[r2SCAN+rVV10] NiGaSbS4 (Pm): cell volume V = 1198 Å³, number of formula units Z = 8, volume per atom = 21.40 Å³
[hybrid DFT (HSE06)] ZrCu2Si2 (Fmmm): cell volume V = 286.8 Å³, number of formula units Z = 4, volume per atom = 14.34 Å³
[DFT (r2SCAN)] Sn2SiGe2 (Cm): cell volume V (20 atoms) = 534.5 Å³
[DFT (r2SCAN)] SrFe2OS2 (Pmmn): cell volume V = 224.5 Å³, number of atoms in the cell = 12
[DFT (r2SCAN)] LiCa2AlSi2 (Pmc21): cell volume V = 250.1 Å³, number of atoms in the cell = 12, volume per atom = 20.84 Å³
[DFT (PBE)] α-InCl (P213): cell volume V (Z = 32) = 1996 Å³
[optB88-vdW] NbW2Al5 (P4/mmm): cell volume V = 125.5 Å³, number of formula units Z = 1
[PBE+SOC] Cs-I: cell volume V (2 atoms) = 165.9 Å³
[DFT (r2SCAN)] YTi2O5F (Pmc21): cell volume V = 219.4 Å³, number of formula units Z = 2
[DFT (PBEsol)] SrCaHf2O6 (Pmn21): cell volume V (20 atoms) = 259.4 Å³
[DFT (PBEsol)] Hg2GeSiAs4 (Fmm2) (remark: doubtful: it relaxed to a cell whose proportions differ from the given one's by over 8%): cell volume V = 796.2 Å³, number of atoms in the cell = 32
[DFT (LDA)] Cu2ZnCl4 (P-42m): cell volume V (7 atoms) = 136.8 Å³
[DFT (PBEsol)] In4Au8Bi3Sb (Fmm2): cell volume V = 1495 Å³, number of formula units Z = 4, volume per atom = 23.36 Å³
[DFT (PBEsol)] baddeleyite-type TiO2 (P21/c): cell volume V (12 atoms) = 114.6 Å³
[r2SCAN+U+rVV10] CsTl2Mn3Cl9 (R-3m): cell volume V (hexagonal axes) = 1166 Å³, number of formula units Z = 3, volume per atom = 25.91 Å³
[DFT (LDA)] InGaAl2P4 (I-42m): cell volume V = 336.2 Å³, number of atoms in the cell = 16